{"formula": "Ni9GaB8", "sg": "Cmcm", "xc": "r2SCAN meta-GGA", "modulus of rigidity [GPa]": 98, "Young's modulus (Y) [GPa]": 261}
{"formula": "Sn2S3Se", "sg": "P-1, no. 2", "case": "biaxially strained by -2.4% in the (001) plane", "xc": "HSE06+D3(BJ)", "theoretical band gap [eV]": 1.35}
{"formula": "WNiPb2O6", "sg": "Fm-3m, no. 225", "xc": "HSE06 hybrid DFT", "high-frequency dielectric constant": 6.00, "refractive index": 2.45, "birefringence δ": 0.000, "sub-bandgap reflectance": 0.177, "electronic polarisability [Å³ per formula unit]": 18.8}
{"formula": "Mg2Cd3SiO12P2", "sg": "I41/acd, no. 142", "xc": "r2SCAN+rVV10", "density [g/cm^3]": 5.20, "ΔE vs. competing phases [meV/atom]": -14, "cohesive energy Ec [eV atom⁻¹]": 5.15}
{"formula": "MgSrB2O5", "sg": "P21/c, no. 14", "case": "Si_B, crystallographic site 4e at (0.36, 0.63, 0.12), synthesis conditions most favoring the defect", "xc": "r2SCAN with HSE06 band edges", "defect formation energy at the valence band maximum (q = +1) [eV]": -2.44, "defect formation energy at the valence band maximum (q = 0) [eV]": 2.42, "defect formation energy at the valence band maximum (q = -1) [eV]": 6.59}
{"formula": "PdO2", "sg": "Pnnm, no. 58", "case": "mobile holes (h⁺)", "xc": "r2SCAN + spin-orbit coupling", "remark": "The undoped crystal's own electrons and holes change the coefficient by 10 μV/K or more up to 10²⁰ per cm³ at 600 K and up to 10²¹ at 900 K, and the second set's often at heavier doping and lower temperature too. Those values, of which some even have their sign reversed, hang on the gap, and on giving electrons and holes the same relaxation time. r2SCAN usually makes a gap too narrow. HSE06 gives these bands a gap of 1.41 eV", "900 K Seebeck coefficient when doped to 1e+18 carriers per cubic centimeter [μV K⁻¹]": -79, "900 K Seebeck coefficient when doped to 1e+19 carriers per cubic centimeter [μV K⁻¹]": -61, "900 K Seebeck coefficient when doped to 1e+20 carriers per cubic centimeter [μV K⁻¹]": 113, "900 K Seebeck coefficient when doped to 1e+21 carriers per cubic centimeter [μV K⁻¹]": 296}
{"formula": "AlZnY", "sg": "P63/mmc, no. 194", "xc": "r2SCAN meta-GGA", "electric field gradient Vzz at Y [×10²¹ V/m²]": -3.66, "EFG asymmetry parameter η at the Y site": 0.00, "electric field gradient Vzz at Zn [×10²¹ V/m²]": 6.10, "EFG asymmetry parameter η at the Zn site": 0.00, "size of the Zn NMR quadrupolar coupling CQ [MHz]": 18.0, "highest pure quadrupole resonance frequency of zinc [MHz]": 5.40}
{"formula": "CaFe2In9", "sg": "P6/mmm", "xc": "r2SCAN meta-GGA", "Fe 3d electron count per atom (filled states)": 6.9, "DOS-weighted average of E − EF over occupied Fe 3d states [eV]": -2.27, "In 5s electron count per atom (filled states)": 1.2, "DOS-weighted average of E − EF over occupied In 5s states [eV]": -5.47, "In 5p electron count per atom (filled states)": 2.1, "DOS-weighted average of E − EF over occupied In 5p states [eV]": -3.37}
{"formula": "ZnCo2Y", "sg": "R3m, no. 160", "case": "neutral Zn_Co (site 1 of 2), 32-atom simulation cell, with respect to the elemental phases", "xc": "SOGGA", "remark": "doubtful: it includes the strain energy of another functional's geometry", "energy of formation [eV]": -0.23}
{"formula": "GaLa2N3", "sg": "C2/c, no. 15", "case": "C_N, atomic position 4e: 0, 0.99, 0.25", "xc": "r2SCAN with HSE06 band edges", "PL FWHM (300 K, electron capture, initial charge 0) [eV]": 0.41}
{"formula": "Ti(0001) on TaSi2(11−21) (C40 structure)", "xc": "r2SCAN+rVV10", "metal–substrate distance [Å]": 1.92}
{"formula": "Ce3InS6", "sg": "P21212", "xc": "r2SCAN meta-GGA", "volume magnetization μ0M [T]": 0.050}
{"formula": "NiFr2H4", "sg": "I4/mmm, no. 139", "xc": "r2SCAN meta-GGA", "average volume per atom [Å³ per atom]": 24.3}
{"formula": "Cu2Na3SbO6", "sg": "C2/m, no. 12", "xc": "r2SCAN meta-GGA", "magnetic moment [Bohr magnetons per atom]": 0.00}
{"formula": "NiAs", "sg": "P-6m2", "xc": "r2SCAN meta-GGA", "wavelength at the reflectance minimum [nm]": 400, "reflectivity at the dip [%]": 31}
{"formula": "Cu6Sr2P5", "sg": "I4/mmm, no. 139", "xc": "r2SCAN meta-GGA", "real permittivity ε′ at 633 nm": 10, "imaginary relative permittivity (2nk) at 633 nm": 12}